First-principles data

r2SCAN meta-GGA predicts that LaAgAl2 (R-3m) has a plasma frequency of 3.55 eV, a root-mean-square Fermi velocity of 4.44 ×10⁵ m/s, a ρλ of 18.5 ×10⁻¹⁶ Ω m², a smallest principal plasma frequency of 3.02 eV, a highest plasma frequency ωp in any direction of 3.79 eV and a resistivity scaling figure of merit ρλ for the best axis of 16.8 ×10⁻¹⁶ Ω m².

r2SCAN meta-GGA gives MnPtGe (P63/mmc, hexagonal) a C13 of 89.61 GPa, a C33 of 128.4 GPa, a C44 of 27.79 GPa, a maximum local spin moment of 4.198 Bohr magnetons, a M_orb for the most magnetic atomic species of 0.007 Bohr magnetons and a ν (Hill average) of 0.382.

r2SCAN meta-GGA gives Mg5Au3Zn (P63/mcm, hexagonal) a color coordinate L* of 93, a CIELAB a* of -2, a CIELAB yellow-blue coordinate b* of 3 and a C*ab of 3.

r2SCAN meta-GGA gives K2SrAcO4 (P2/m, monoclinic) a plasma frequency of 0.61 eV, a root-mean-square Fermi velocity of 0.81 ×10⁵ m/s, a ρλ of 118 ×10⁻¹⁶ Ω m², a smallest principal plasma frequency of 0.42 eV, a highest plasma frequency ωp in any direction of 0.74 eV and a resistivity scaling figure of merit ρλ for the best axis of 85.7 ×10⁻¹⁶ Ω m².

r2SCAN meta-GGA gives Li2ZrSn3S6 (C2/m) an energy above the ground-state hull of 91 meV/atom, a cohesive energy of 4.05 eV per atom, a ρ of 4.09 g/cc and a DFT+SOC formation energy of -1.012 eV per atom.

r2SCAN meta-GGA gives InSiO3 (P-31m, trigonal) a B0 of 133 GPa.

r2SCAN meta-GGA gives ordered Mg2.5Zn0.5In2 (P4/mmm, tetragonal) a Fermi-level density of states of 0.34 per eV per atom.

r2SCAN meta-GGA predicts that Sc6MoO12 (R-3, rhombohedral) has an in-plane (ab) electron effective mass of 19 mₑ and an electron m* (∥ c) of 3.1 mₑ.

r2SCAN with HSE06 band edges gives a fluorine vacancy defect (v_{F}) in parascandolaite (KMgF3) an E_ZPL (hole capture, initial charge 0) of 6.97 eV, a relaxation energy for hole capture in charge state 0 of 1.80 eV, an average phonon energy for hole capture in charge state 0 of 48 meV, a lower-bound estimate of the Huang–Rhys parameter S for hole trapping in charge state 0 of 37.4, a ΔEb (classical, nonradiative hole capture, q = 0) of 3.73 eV and a peak photon energy emitted if hole capture by the 0 charge state is radiative of 5.17 eV.

r2SCAN meta-GGA predicts that SrNiGe2Si (I4mm) has a Fermi-level density of states of 0.33 per eV per atom.

r2SCAN+rVV10 gives a Ru(0001)/Sr3P2O8(0001) junction a shortest interatomic distance across the interface of 2.86 Å and a dipole potential step across the interface of 2.81 eV.

r2SCAN meta-GGA gives a dilute substitutional boron impurity at the silicon site (B_{Si}) in Nb3Si2 (P4/mbm, tetragonal) a dissolution enthalpy under solute-saturated conditions of 1.04 eV and a volume change of -7.4 Å³ per solute atom.